r2SCAN run on MgPt3B (R-3m) finished: highest NQR transition frequency for B = 0.209 MHz
r2SCAN+rVV10 run on Li₂InSbI₆ (R3̄) finished: highest NQR transition frequency for I = 176 MHz